First-principles data

r2SCAN+rVV10 shifted to the HSE06 gap predicts that C₄H₁₃N₃NiO₆V₂ (P-1, #2) has a refractive index at 589 nm for light polarized at 61° to b of 1.84, a refractive index at 589 nm for light polarized at 31° to b of 1.89 and a n (λ = 589 nm, E at 33° to c) of 1.91. PBEsol+DMFT at 600 K with a fixed double counting predicts that FeCoB₂ (Pmc2₁, #26) has a spectral weight on magnetic ions normalised to the total at the poorer edge of the DMFT energy gap, assigned 0 if there is no gap or a broad band sets it of 0.00 % and a mean persistent Fe moment (DMFT) of 0.74 μB. r2SCAN predicts that Ba2YOsO6 (Fm-3m) (remark: without LO-TO splitting) has a highest phonon wavenumber at q = 0 (without LO–TO splitting) of 797 cm^-1. HSE06 gives the H interstitial in SrSnS₃ (Pnma, #62) (remark: further charges may be stable) a transition level ε(+1/0) measured from the VBM of 1.58 eV and a transition level ε(+1/0) measured down from the CBM of 0.03 eV. r2SCAN gives Cu₃BiTe₄ (I4/mmm, #139) a min. optical phonon freq. at Γ (imag. as negative) of -38.44 cm^-1. r2SCAN predicts that VAsP (C2/m, #12) has a plasma frequency ω_p of 1.30 eV, an RMS Fermi velocity of 2.77 ×10⁵ m/s, an electrical resistivity times electron MFP of 89.6 ×10⁻¹⁶ Ω m², a smallest intraband plasma frequency of 1.06 eV, a highest plasma frequency ω_p in any direction of 1.66 eV and a product of resistivity and electron mean free path along the most favourable axis of 64.4 ×10⁻¹⁶ Ω m². r2SCAN predicts that LaCuIn (P-62m, #189) has a hyperbolic bandwidth of 0.00 eV and a mean interband ε″ (800–2500 nm) of 39. r2SCAN gives X2-yttrium orthosilicate (C2/c, #15) a second-order elastic constant C44 of 60.1 GPa, a second-order elastic constant C55 of 77.8 GPa, a second-order elastic constant C66 of 49.5 GPa, a second-order elastic constant C15 of -11.7 GPa, a second-order elastic constant C25 of -2.0 GPa and a second-order elastic constant C35 of 24.4 GPa. r2SCAN gives La₂B₄O₉ (P-1, #2) (remark: without LO-TO splitting) a highest phonon wavenumber at q = 0 (without LO–TO splitting) of 1347 cm^-1. r2SCAN gives Co₂WGe₃ (P-4m2, #115) (on the lattice of Co2WSi3) an avg. NN distance r_NN of 2.348 angstrom and a ⟨d_NN⟩ (Ge site, 4-fold coordination) of 2.361 angstrom. r2SCAN with HSE06 band edges predicts that Y vacancy in YScO3 (P63cm) (site 4b at 1/3 2/3 0.04, in the growth that favours it most) has a formation energy for E_F in the middle of the band gap of 3.74 eV. PET-MAD-S 1.6 (machine-learned potential) predicts that CaAgCuSi₂ (I-4m2, #119) (at 1.5 GPa) has a min. optical phonon freq. at Γ (imag. as negative) of 106.3 cm^-1. r2SCAN+rVV10 predicts that TaRu (101) (P4/mmm) deposited on PrPt₂ (110) (Fd-3m) has an ideal work of separation (W_sep) of 3.86 J/m2, a shortest nearest-neighbour distance across the interface of 2.47 angstrom and a contact potential difference of 0.999 eV. r2SCAN predicts that La₂ZnSi (Imm2, #44) has an ε_2 at 3 eV excluding the intraband (Drude) term of 13 and an ε_2 at 5 eV excluding the intraband (Drude) term of 8.2. r2SCAN + SOC predicts that Na₃AlAs₂ (Ibam, #72) has a Seebeck coefficient at zero doping and T = 900 K of -632 μV K⁻¹. r2SCAN gives Sc2AgIn (P4/mmm) a principal component of the electric field gradient at the scandium site of -0.24 ×10²¹ V/m², a quadrupole asymmetry parameter for scandium of 0.26, a Sc NQCC (absolute value) of 1.28 MHz, a max. NQR freq. (Sc) of 0.273 MHz, a principal component of the electric field gradient at the silver site of -1.72 ×10²¹ V/m² and a quadrupole asymmetry parameter for silver of 0.00. r2SCAN+DMFT at 600 K with a fixed double counting, paramagnetic predicts that Mn₃Ni₂₄Ge₅ (Pm-3m, #221) (double counting: fixed, kelvin: 600) has an energy gap from paramagnetic DMFT of 0.0 eV, a largest long-lived local moment of the paramagnet along a single axis from dynamical mean-field theory of 3.42 μB and a maximum instantaneous local moment along a single axis (DMFT) of 3.61 μB. r2SCAN gives Sc₃Cu₄Ge₂Si₂ (Immm, #71) a Ge NQCC (absolute value) of 35.9 MHz, a max. NQR freq. (Ge) of 5.91 MHz, a principal component of the electric field gradient at the silicon site of 2.48 ×10²¹ V/m² and a quadrupole asymmetry parameter for silicon of 0.37. r2SCAN with HSE06 band edges gives C substituting for O in NaPO₃NH₃ (monosodium phosphoramidate) (P6₃, #173) (in equilibrium with the phases into which the crystal would decompose) a formation energy for E_F in the middle of the band gap of 3.12 eV. r2SCAN+U predicts that Li₂UBr₆ (C2/m, #12) has a maximum phonon frequency of 305 cm^-1, a highest Γ-point LO phonon wavenumber of 302 cm^-1, an average phonon frequency ⟨ω⟩ of 116 cm^-1, a first-moment Debye temperature of 222 K, a max. phononic bandgap width of 20 cm^-1 and a zero-point vibrational energy of 21.6 meV atom⁻¹. r2SCAN gives MgGa₁₂Al₆ (R-3m, #166) a V/N of 18.4 Å³ per atom. r2SCAN predicts that a (211) slab of Mo₂MnB₂ (P4/mbm, #127) has a vacuum work function of 4.39 eV. r2SCAN gives Mn2Co2Ir2GaAl (P-4m2) an Ir–Al nearest-neighbor distance of 2.56 angstrom, a Mn–Ir nearest-neighbor distance of 2.56 angstrom, a Co–Ga nearest-neighbor distance of 2.57 angstrom and a Mn–Co nearest-neighbor distance of 2.57 angstrom. r2SCAN+rVV10 gives Cr₃C (010) (Pnma) deposited on AcCl₃ (10-10) (P6₃/m) a shortest nearest-neighbour distance across the interface of 2.31 angstrom and a potential step due to the interface dipole of 0.42 eV. r2SCAN+rVV10 with HSE06 band edges predicts that interstitial Se in KCu₂NbSe₄ (Ama2, #40) has a full width at half maximum of the emission band at 300 K for hole capture at charge -1 of 0.45 eV. r2SCAN gives Ag₄TeSe₅ (I4/m, #87) a density ρ of 7.24 g/cc, a ΔE vs. competing phases of 17 meV atom⁻¹, a cohesive energy of the solid of 2.72 eV/atom and a D(E_F) of 0.45 per eV per atom. r2SCAN+rVV10 predicts that P-4m2 AlInP2(112) [zincblende (110)] on P-4m2 AlGaAs2(100) [zincblende (110)], fit 3 has an ideal work of adhesion of 2.02 J/m2, a smallest atom-to-atom distance between the two slabs of 2.36 angstrom and an interface dipole barrier of -0.02 eV. r2SCAN gives pyrite-type silicon diphosphide (Pa-3, #205) a NN P–P separation of 2.15 angstrom and a Si–P nearest-neighbor distance of 2.41 angstrom. r2SCAN predicts that Sc₂Se₃ (scandium(III) selenide) (Immm, #71) has a min. optical phonon freq. at Γ (imag. as negative) of 77.64 cm^-1, a directionally averaged lattice thermal conductivity κ_L at 300 K of 7.510 W/m-K and a directionally averaged lattice thermal conductivity at 300 K without isotope scattering of 7.662 W/m-K. r2SCAN predicts that Li₄Re₃O₈ (R-3m, #166) has a maximum spin moment within an atomic sphere of 0.49 μB and an energy of the most stable non-altermagnetic spin configuration with respect to the most stable altermagnetic one of -2.7 meV per magnetic atom. LDA gives Ti2NbCo4Ge4 (Immm) (+1.5% biaxial strain in the (010) plane, other dimensions held) a density of states within about 0.4 eV of the Fermi energy of 0.817 states/eV per atom. r2SCAN+rVV10 gives C₂H₂N₄O₂ (P2₁/c, #14) an electron occupation of the 2p subshell per carbon atom of 2.2, a VBM-referenced center of mass of the occupied C 2p partial DOS of -4.50 eV, an electron occupation of the 1s subshell per hydrogen atom of 0.6, a VBM-referenced center of mass of the occupied H 1s partial DOS of -6.70 eV, an electron occupation of the 2p subshell per oxygen atom of 4.4 and a VBM-referenced center of mass of the occupied O 2p partial DOS of -2.78 eV.